DFT results

| crystal | space group | functional | result |
|---|---|---|---|
| Zr2CuGa3 | Cm | r2SCAN | volume of the unit cell (Z = 2) 201.7 Å³ |
| AlSb | F-43m | r2SCAN | unit cell volume 235.7 Å³; number of formula units Z 4; volume per atom 29.47 Å³ |
| Au2TaTi3 | Amm2, orthorhombic | r2SCAN | volume of the conventional unit cell 204.8 Å³; number of formula units Z 2 |
| Cl3HgTl | Pnma, orthorhombic | vdW-DF3-opt2 | conventional cell volume (Z = 4) 544.0 Å³ |
| Hf2N2TaW | P4mm, tetragonal | revPBE | conventional cell volume (Z = 1) 88.26 Å³ |
| Cu2AsS4 | I-42m | r2SCAN | conventional cell volume (Z = 2) 279.7 Å³ |
| HfZr3Se8 | C2/m | PBEsol | volume of the unit cell 596.1 Å³; number of formula units Z 2; volume per atom 24.84 Å³ |
| elpasolite CrF6NaRb2 | - | r2SCAN | unit-cell volume (Z = 4) 590.8 Å³; volume per atom 14.77 Å³ |
| Ir2PtRh | P4/mmm, tetragonal | r2SCAN | cell volume (4 atoms) 58.76 Å³; volume per atom 14.69 Å³ |
| Ca6S8Sn | Fm-3m, cubic | MS-B86bl | unit cell volume 1515 Å³; number of atoms in the cell 60 |
| Hf6NiSb2 | P-62m, hexagonal | r2SCAN | cell volume V 184.4 Å³; number of atoms in the cell 9 |
| BiGaI6Tl2 | R3, rhombohedral | r2SCAN+rVV10 | unit cell volume (hexagonal axes) 1283 Å³; number of formula units Z 3 |
| BNi2 | I4/mcm, tetragonal | PBEsol | conventional cell volume 101.9 Å³; number of formula units Z 4 |
| Al2Co7Ru3 | P3m1, trigonal | PBEsol | cell volume V (Z = 1) 139.7 Å³ |
| LaO3Y | R-3, rhombohedral | PBEsol | unit cell volume (hexagonal axes, 30 atoms) 469.6 Å³; volume per atom 15.65 Å³ |
| La8NP3S3 | R-3m, rhombohedral | PET-OMat-S (machine-learned potential) | conventional cell volume (hexagonal axes, 45 atoms) 1226 Å³ |
| NiPdSi | P4/nmm, tetragonal | r2SCAN+rVV10 | unit cell volume 74.73 Å³; number of atoms in the cell 6; volume per atom 12.46 Å³ |
| VFe | P4/nmm | PET-OMat-S (machine-learned potential) | volume of the conventional unit cell 48.69 Å³; number of atoms in the cell 4; volume per atom 12.17 Å³ |
| rock salt LaSe | - | r2SCAN | unit-cell volume 227.3 Å³; number of atoms in the cell 8 |
| AlGaInN3 | P3m1, trigonal | PBE | volume of the conventional unit cell (6 atoms) 76.58 Å³ |
| Nb3PdV4 | Im-3m, cubic | r2SCAN+rVV10 | unit cell volume (Z = 2) 243.0 Å³ |
| MgSn4Te5 | I4/m | PBEsol | unit-cell volume (20 atoms) 604.0 Å³ |
| YAu2InAl | P4/nmm | SevenNet-l3i5 (machine-learned potential) | unit cell volume 215.2 Å³; number of formula units Z 2 |
| BrTe2TlU | P21/m, monoclinic | r2SCAN+rVV10 | unit cell volume (10 atoms) 371.3 Å³ |